First-principles data

Crystal	Space group	Method	Remark	Total magnetic moment [μB/formula unit]
tetragonal Mn3Co4Si	I4/mmm	DFT (r2SCAN)	-	13.00
hexagonal Zn2Sn3O8	P6_3mc	hybrid DFT (HSE06)	-	0.00
tetragonal Co4Pt5Cu	P4/mmm	DFT (PBEsol)	another spin order may be lower	9.19
orthorhombic ZrTaP	Pnma	DFT (r2SCAN)	-	0.00
Fe7Pt	Cmmm	DFT (PBEsol)	another spin order may be lower	16.47
Li2SrAg2Sb2	R-3m	DFT (r2SCAN)	-	0.00
monoclinic Zr3Mn8Al	Cm	DFT (PBE)	-	0.00
ZrRh2Cd	Fm-3m	DFT (r2SCAN)	-	0.00